DFT results

| crystal | space group | case | theory | remark | result |
|---|---|---|---|---|---|
| Rb2AgEuF6 | P-1 | - | r²SCAN | - | electric field gradient (EFG) Vzz at rubidium nuclei -3.04 ×10²¹ V/m²; Rb quadrupolar asymmetry parameter ηQ 0.50; Rb NQCC (absolute value) 9.81 MHz; highest ν_NQR(Rb) 5.11 MHz; electric field gradient (EFG) Vzz at silver nuclei 1.03 ×10²¹ V/m²; Ag quadrupolar asymmetry parameter ηQ 0.59 |
| CaCu2Al4 | Pnma | - | r²SCAN | - | formation enthalpy -0.30 eV/atom |
| strontium monosilicide | R-3m | - | PBEsol | - | calculated bandgap energy 0.00 eV |
| Sc4Pd2CuAg | R-3m | - | r²SCAN | - | Sc 3d contribution to N(EF) in states per eV per Sc atom 0.81; Pd 4d contribution to N(EF) in states per eV per Pd atom 0.19; Cu 3d contribution to N(EF) in states per eV per Cu atom 0.11; Ag 4d contribution to N(EF) in states per eV per Ag atom 0.082 |
| Mo3P | I-42m | (110) surface, ending in Mo over 2 Mo | r²SCAN | - | surface energy per unit area 1.79 J/m2 |
| CeCuOS | P4/nmm | neutral S interstitial, 32-atom cell, from the pure elements | PBEsol | - | defect formation enthalpy ΔHf 1.31 eV |
| LiCuCl4 | P21/c | - | r2SCAN+rVV10 shifted to the HSE06 gap | - | calculated optical absorption onset relative to Eg 0.17 eV; absorption threshold for vertical transitions at α = 10 μm⁻¹ 2.01 eV; direct-transition absorption coefficient α(589 nm) 17 per μm; ideal solar cell efficiency for a 0.5 μm thick absorber with direct absorption only 25.4 % |
| V6C3O | R3 | - | SCAN | doubtful: it includes the strain energy of another functional's geometry | formation enthalpy -0.85 eV/atom |
| WCr2Rh9 | R3m | - | r²SCAN | - | net spin magnetic moment including spin–orbit interaction 0.45 μB per formula unit |
| KTlGeSeS2 | P-1 | - | r2SCAN+rVV10 | - | formation enthalpy -0.78 eV/atom |
| BaZn3Al2 | P6/mmm | - | r2SCAN, with independent particles | - | imaginary refractive index k of the film at 193 nm 1.81; film refractive index at 193 nm 0.47; film thickness required to reach an optical density of 3 at 193 nm 66 nm |
| GaPSe2S2 | C2 | - | r2SCAN+SOC | - | r²SCAN energy gap with spin-orbit interaction 2.01 eV |
| BaZn2Ga6 | P4/mmm | - | r²SCAN | - | electric field gradient (EFG) Vzz at barium nuclei -0.83 ×10²¹ V/m²; Ba quadrupolar asymmetry parameter ηQ 0.00; Ba NQCC (absolute value) 4.73 MHz; highest ν_NQR(Ba) 2.36 MHz; electric field gradient (EFG) Vzz at zinc nuclei -3.73 ×10²¹ V/m²; Zn quadrupolar asymmetry parameter ηQ 0.00 |
| MgZnTe2 | P3m1 | hole transport | HSE06+SOC | - | max. power factor/τ (Seebeck magnitude ≥ 100 μV/K, T = 300 K) 5.5 ×10¹⁰ W/(m K² s) |
| RuPtP | F-43m | (110) biaxial strain, ε = -1% | r²SCAN | - | calculated bandgap energy 0.00 eV |
| Fm-3m VN(100) on Fm-3m Pt(100) | - | - | r2SCAN+rVV10 | - | work of separation (WoS) 2.91 J/m2; d_min (film–substrate) 2.29 Å; interfacial contact potential -2.05 eV |